DFT results

We ran r2SCAN on cubic Ca2MgCd [#225] and found that its total magnetic moment is 0.00 μB per formula unit.

We ran HSEsol on trigonal CrSi4NbN6 [#164] (remark: another spin order may be lower) and found that its total spin moment per formula unit is 4.73 μB.

We ran PBEsol on orthorhombic FeCoPdNi [#47] (remark: another spin order may be lower) and found that its magnetic moment is 5.50 μB/formula unit.

When orthorhombic Na2CdTe2 [#72] is calculated with r2SCAN+rVV10, the total spin moment is 0.00 μB/formula unit.

When trigonal ZrNb3In2C2 [#156] is calculated with r2SCAN, the total magnetic moment per formula unit is 0.00 μB.

When monoclinic LaVS4 [#10] is calculated with HSE06 (remark: another spin order may be lower), the total magnetic moment is 2.00 μB per formula unit.

We ran PBE+U on BaCr3O6 [C2/m] (remark: the magnetic order is undecided) and found that its total spin moment is 8.0 μB/formula unit.

When Mg5Au4Ge [P4/mmm] is calculated with r2SCAN, the total magnetic moment per formula unit is 0.00 μB.

When tetragonal AgRu [#123] is calculated with vdW-DF2, the total magnetic moment per formula unit is 0.00 μB.

We ran r2SCAN+rVV10 on orthorhombic Ca6MgRh2 [#71] (remark: the magnetic order is undecided) and found that its total magnetic moment is 0.52 μB per formula unit.

When cubic SrNiO3 [#221] is calculated with PBEsol (remark: doubtful), the total magnetic moment is 1.32 μB per formula unit.

When rhombohedral NaBa(BH4)2 [#166] is calculated with r2SCAN, the total magnetic moment is 0.00 μB per formula unit.

We ran r2SCAN+rVV10 on orthorhombic TlCuAu4S3 [#72] and found that its magnetic moment is 0.00 μB/formula unit.

We ran r2SCAN on monoclinic Ta2CrMnCo2 [#12] (remark: doubtful: the cells may be in different spin or electronic states, so their differences needn't come from the stated change; another spin order may be lower) and found that its total spin moment is 1.42 μB/formula unit.

When monoclinic CsAs2F7 [#12] is calculated with r2SCAN, the net magnetic moment is 0.00 μB/formula unit.

We ran r2SCAN on rhombohedral W4Al [#166] and found that its net moment per formula unit is 0.00 μB.

We ran r2SCAN on monoclinic Zr6CN5 [#12] and found that its magnetic moment is 0.00 μB/formula unit.

We ran r2SCAN on wolframite-type ScTaO4 [P2/c] and found that its magnetic moment is 0.00 μB per formula unit.

We ran r2SCAN on monoclinic Ni6CuAu [#10] (remark: another spin order may be lower) and found that its total magnetic moment per formula unit is 3.86 μB.

When monoclinic Ca2Mn3O8 [#12] is calculated with HSE06 (remark: not the ground state), the net magnetic moment is 9.00 μB/formula unit.

When orthorhombic Mn4CN [#43] is calculated with HSE06 (remark: doubtful; another spin order may be lower), the net moment per formula unit is 14.38 μB.

When BaN [C2/m] is calculated with HSE06, the total magnetic moment is 0.33 μB per formula unit.

We ran PBEsol+SOC on tetragonal UCuC2 [#129] (remark: another spin order may be lower) and found that its total spin moment per formula unit is 0.64 μB.

We ran BEEF-vdW on rhombohedral GeCr2VS6 [#146] (remark: other calculations of this phase find no net moment) and found that its total magnetic moment per formula unit is 7.29 μB.

We ran r2SCAN on rhombohedral CaWF6 [#148] (remark: the magnetic order is undecided) and found that its total spin moment per formula unit is 2.0 μB.

We ran PBEsol on cubic MnFe [#221] (remark: other calculations of this phase find no net moment) and found that its magnetic moment is 2.9 μB/formula unit.

We ran HSE06 on tetragonal U2Pt2In [#127] (remark: not the ground state) and found that its magnetic moment is 4.46 μB per formula unit.

We ran HSE06 on hexagonal RbAgGeF6 [#186] and found that its total magnetic moment is 0.00 μB/formula unit.

We ran SCAN on rhombohedral MnSnTi2O6 [#146] (remark: another spin order may be lower) and found that its magnetic moment is 4.99 μB per formula unit.

We ran r2SCAN+rVV10 on trigonal Bi4CdTe7 [#164] and found that its magnetic moment is 0.00 μB/formula unit.

When hexagonal GaCrP [#189] is calculated with PBEsol, the total spin moment is 0.43 μB per formula unit.

When monoclinic CrPSe3 [#12] is calculated with r2SCAN, the net moment m per formula unit is 0.00 Bohr magnetons.